According to DFT (PBEsol), Al₄N₂PSb (Cm, #8) (remark: without LO-TO splitting) has a highest Γ-point phonon frequency of 644 1/cm.

According to r2SCAN meta-GGA, GdCuOSe (P4/nmm, #129) (remark: without LO-TO splitting) has a highest Γ-point phonon frequency of 504 1/cm.

According to r2SCAN meta-GGA, Ge₄Si₃C (Pm, #6) (-3.6% biaxial strain in the (100) plane, other dimensions held) (remark: without LO-TO splitting) has a highest Γ-point phonon frequency of 624 1/cm.

At the r2SCAN meta-GGA level, Ba₃SrNb₂O₉ (P-3m1, #164) (remark: has imaginary modes; without LO-TO splitting) shows a highest Γ-point phonon frequency of 830 1/cm.

At the DFT (PBEsol) level, Ca₂SiF₈ (C2/m, #12) (on the lattice of Sr2SiF8) (remark: without LO-TO splitting) shows a highest Γ-point phonon frequency of 755 1/cm.

At the N12 level, antiperovskite Sr₃SnO (remark: without LO-TO splitting) shows a highest Γ-point phonon frequency of 254 1/cm.

At the PET-OMat-S (machine-learned potential) level, TaIr₂Ga (I4/mmm, #139) (remark: without LO-TO splitting) shows a highest Γ-point phonon frequency of 194 1/cm.

According to PET-MAD-S 1.6 (machine-learned potential), CsRbSr2Bi2 (P4mm) (remark: without LO-TO splitting) has a highest Γ-point phonon frequency of 129 1/cm.